Computed values

## Hf2MnPt9 (P4/mmm), no spin
hybrid DFT (HSE06) results
remark: doubtful: it includes the strain energy of another functional's geometry
energy referenced to the solution from a ferromagnetic initial guess: 4292 meV per Mn atom